First-principles data

When RhPd3Na4O8 in C2/m is calculated with r²SCAN, the current spin polarisation P is -100 %.

We ran r2SCAN+rVV10 on Cm2SiAt2 in P-3m1 and found that its current spin polarisation P is 100 %.

We ran r²SCAN on Pa3Cs4Si4O17 in C2/m and found that its current spin polarisation P is 100 %.